{"formula": "CaZn8", "sg": "I4/mmm", "xc": "DFT-r2SCAN", "mean Bader charge (Ca) [e]": 1.26, "mean Bader charge (Zn) [e]": -0.16}
{"formula": "C16H20N10O8Zn", "sg": "P-1", "xc": "r2SCAN+rVV10", "mean Bader charge (Zn) [e]": 1.40, "mean Bader charge (C) [e]": 0.53, "mean Bader charge (O) [e]": -1.27, "mean Bader charge (N) [e]": -0.61, "mean Bader charge (H) [e]": 0.32}